Calculated properties

formula & space group & system & functional & remark & 300 K Seebeck coefficient when doped to 1e+18 carriers per cubic centimeter [μV/K] & 300 K Seebeck coefficient when doped to 1e+19 carriers per cubic centimeter [μV/K] & 300 K Seebeck coefficient when doped to 1e+20 carriers per cubic centimeter [μV/K] & 300 K Seebeck coefficient when doped to 1e+21 carriers per cubic centimeter [μV/K] \\
\hline
Li3NbO4 & Pmn21 & holes & HSE06+SOC & The holes are so heavy that they may hop rather than move in bands, which the calculation assumes & 798 & 600 & 403 & 215 \\